DFT results

Q: What does r2SCAN give for rhombohedral Ga<sub>2</sub>Pd<sub>7</sub>Sr<sub>3</sub> in #166?
A: The DOS at the Fermi level is 0.32 per eV per atom.

Task: estimate the r2SCAN result for orthorhombic Zn<sub>2</sub>Au<sub>2</sub>YLa<sub>2</sub>Si<sub>4</sub> in #71.
Answer: volume-normalized absorption cross section of a small nanosphere in water (400–700 nm) 14 μm²/μm³ and volume-normalized absorption cross section of a small nanosphere in water (700–1350 nm) 6.6 μm²/μm³

Task: estimate the r2SCAN result for monoclinic SnMg<sub>3</sub>SrN<sub>4</sub> in #8.
Answer: electron effective mass along b 0.21 m_0, m<sub>e</sub>* (13° from c*) 0.22 m_0 and electron effective mass at 13° from the a axis 0.26 m_0

Q: What does r2SCAN give for tetragonal Sr<sub>5</sub>B<sub>4</sub>TeO<sub>14</sub> in #128?
A: The mean Sr on-site force constant is 115 N/m, the mean B on-site force constant is 615 N/m, the mean Te on-site force constant is 749 N/m and the mean O on-site force constant is 295 N/m.

Q: What does r2SCAN give for orthorhombic SnIn<sub>2</sub>Sr<sub>3</sub> in #65?
A: The DOS at E<sub>F</sub> with SOC is 0.31 per eV per atom.

Task: estimate the r2SCAN+U result for CaCoF4 in I4/mcm.
Answer: Co quadrupolar coupling constant C<sub>Q</sub> (absolute value) 78.1 MHz, highest-frequency Co NQR line 16.7 MHz, electric field gradient (EFG) V<sub>zz</sub> at fluorine nuclei 4.45 ×10²¹ V/m² and electric field gradient asymmetry η at the fluorine nucleus 0.10

Q: What does HSE06 give for trigonal Rb<sub>2</sub>CsBr<sub>3</sub> in #164 (on the lattice of CsRb2Cl3)?
A: The lowest optical phonon frequency at Γ (imaginary shown as negative) is 52.05 cm^-1.

Task: estimate the r2SCAN result for orthorhombic AgF<sub>3</sub> in #62 (remark: without LO-TO splitting).
Answer: highest-frequency Γ mode without LO–TO splitting 522 cm^-1

Task: estimate the HSE06 result for the monoclinic Ga<sub>2</sub>Ge<sub>2</sub>O<sub>7</sub> (010) surface in #14 (4.9 Å film).
Answer: average nearest-neighbor distance ⟨d<sub>NN</sub>⟩ 1.795 Å, height difference between the highest and lowest nuclei in the film 3.948 Å and minimum distance between any two atoms 1.742 Å

Q: What does r2SCAN with HSE06 band edges give for Si vacancy in BeSiAsP in I212121 (remark: further charges may be stable)?
A: The ZPL energy for electron capture by the +1 charge state is 0.84 eV, the lattice relaxation energy for electron capture by the +1 charge state is 0.36 eV, the average vibrational quantum for electron capture by a centre of charge +1 is 32 meV, the Huang–Rhys factor (lower bound) for electron capture in the +1 charge state is 11.0, the classical barrier for nonradiative electron capture in the +1 charge state is 0.16 eV and the vertical emission energy for radiative electron capture by the +1 state is 0.48 eV.

Q: What does BEEF-vdW give for cubic Rb<sub>4</sub>ClBr<sub>3</sub> in #221 (+2.4% uniaxial strain along [110])?
A: The lowest optical phonon frequency at Γ (imaginary shown as negative) is 29.26 cm^-1.

Q: What does r2SCAN give for monoclinic Er<sub>2</sub>LaNa<sub>3</sub>S<sub>6</sub> in #12?
A: The nearest-neighbour bond length d(Er–S) is 2.73 Å, the nearest-neighbour bond length d(Na–S) is 2.85 Å and the nearest-neighbour bond length d(La–S) is 2.86 Å.